{"compound": "Pd3NiPt4Si4", "space_group": "I-42m, No. 121", "method": "PET-OMat-S (machine-learned potential)", "unit-cell volume (24 atoms) [Å³]": 344.8}
{"compound": "BiMg2", "space_group": "P6/mmm, No. 191", "method": "LDA", "unit-cell volume (Z = 1) [Å³]": 76.37, "volume per atom [Å³]": 25.46}
{"compound": "PdAcH3", "space_group": "Pm-3m, No. 221", "method": "r²SCAN", "unit-cell volume (Z = 1) [Å³]": 61.45}
{"compound": "Sb4Bi3Br3", "space_group": "C2/m, No. 12", "method": "PBEsol", "unit-cell volume [Å³]": 650.8, "number of formula units Z": 2}
{"compound": "Mn3NbHf2", "space_group": "Amm2, No. 38", "method": "r²SCAN", "unit-cell volume [Å³]": 404.9, "number of atoms in the cell": 24}
{"compound": "LaZn2InAs", "space_group": "P4/nmm", "method": "MACE-MPA-0 (machine-learned potential)", "unit-cell volume (10 atoms) [Å³]": 225.1, "volume per atom [Å³]": 22.51}
{"compound": "Pd2Y3Li", "space_group": "Fd-3m, No. 227", "method": "r²SCAN", "unit-cell volume (Z = 16) [Å³]": 2116, "volume per atom [Å³]": 22.04}
{"compound": "ottemannite Sn2S3", "space_group": "Pnma", "method": "PBE", "unit-cell volume [Å³]": 511.2, "number of atoms in the cell": 20, "volume per atom [Å³]": 25.56}
{"compound": "YHfIn2", "space_group": "P4/mmm", "method": "PBEsol", "unit-cell volume (4 atoms) [Å³]": 92.67, "volume per atom [Å³]": 23.17}
{"compound": "CsAu2Sn2", "space_group": "C2/m", "method": "r²SCAN", "unit-cell volume (10 atoms) [Å³]": 328.2}
{"compound": "Al2In3N5", "space_group": "I-4m2, No. 119", "method": "PBEsol", "unit-cell volume [Å³]": 265.6, "number of formula units Z": 2}
{"compound": "Si5C", "space_group": "I-4m2, No. 119", "method": "GFN1-xTB (tight binding)", "unit-cell volume [Å³]": 214.3, "number of formula units Z": 2}
{"compound": "Al6P3AsSb2", "space_group": "P3m1, No. 156", "method": "mBEEF", "unit-cell volume [Å³]": 283.0, "number of formula units Z": 1}
{"compound": "Al6Ir2CoNb3", "space_group": "Cmmm, No. 65", "method": "PBEsol", "unit-cell volume (24 atoms) [Å³]": 348.9, "volume per atom [Å³]": 14.54}
{"compound": "3R-ZrCl2", "method": "r²SCAN", "unit-cell volume (hexagonal axes, Z = 3) [Å³]": 203.0}
{"compound": "InTl9Te6", "space_group": "I4/m, No. 87", "method": "r2SCAN+rVV10", "unit-cell volume [Å³]": 1014, "number of formula units Z": 2}